Simulation summary

[GAM] ZrFeCo4 (F-43m): total spin moment = 8.72 μB per formula unit
[r²SCAN+U+rVV10] Sr2CuO2I2 (P4/mnc): magnetic moment = 0.00 μB per formula unit
[DFT (PBEsol)] rock-salt erbium monosulfide (remark: not the ground state): total spin moment = 2.21 μB/formula unit
[DFT-LDA] MgIrF6 (R-3) (remark: doubtful: the smearing may have much effect on the result): total magnetic moment = 0.89 μB per formula unit
[r²SCAN+rVV10] TlLa4Te3 (Pm-3m): magnetic moment = 0.00 μB per formula unit
[r²SCAN0] Sr3Sc4O9 (R3): total magnetic moment per formula unit = 0.00 Bohr magnetons
[r2SCAN meta-GGA] Ni2SnSb (P-6m2): total spin moment = 0.00 μB per formula unit
[r2SCAN meta-GGA] UWO6 (P4): total spin moment = 0.00 μB/formula unit
[r2SCAN meta-GGA] LiNiAl2 (Fm-3m): total magnetic moment = 0.00 μB/formula unit
[r²SCAN+rVV10] NiGaF7 (P21/c): total magnetic moment per formula unit = 0.00 μB
[r²SCAN+D4] selenium dichloride (P212121): magnetic moment = 0.00 μB/formula unit
[HSE06+D3] CaGe2As2 (R-3m): total magnetic moment per formula unit = 0.00 Bohr magnetons
[DFT (PBEsol)] TiW3Co8 (P-4m2) (remark: another spin order may be lower): total spin moment = 2.37 μB per formula unit
[r²SCAN+rVV10] Be10P2Se7 (P3m1): net magnetic moment = 0.00 μB/formula unit
[optPBE-vdW] SrCrO2 (P4/mmm): total spin moment = 0.00 μB/formula unit
[r2SCAN meta-GGA] Nb2MnRu (P4/mmm): total magnetic moment = 0.00 μB/formula unit
[HSEsol] SrMg11Zn12Se24 (Pm): magnetic moment = 0.00 μB per formula unit
[r²SCAN0] Mn3Ta2O8 (I41/a) (remark: in its own antiferromagnetic order): total magnetic moment per formula unit = 0.00 μB
[r2SCAN meta-GGA] Mn5Al2Si3 (P4/mmm) (remark: the magnetic order is undecided): magnetic moment = 0.00 μB/formula unit
[r2SCAN meta-GGA] potassium hexafluoroyttrate (Fm-3m): total spin moment = 0.00 μB per formula unit
[r²SCAN+rVV10] Ba2CaCl6 (P21/c): total magnetic moment = 0.00 μB/formula unit
[r2SCAN meta-GGA] Ti2ReC3 (P63/mmc): total spin moment = 0.00 μB per formula unit
[r²SCAN+rVV10] GeOsSe (P21/c): magnetic moment per formula unit = 0.00 μB
[DFT (PBEsol)] MgCoN (Pnma): total spin moment = 0.00 μB per formula unit